First-principles data

At the BEEF-vdW, on RPBE's structures level, the (100) surface plane of monoclinic intermetallic Fe10Pd17Al3 (C2, #5) (slab: large) shows an O adsorption energy (BEEF-vdW) of 0.50 eV.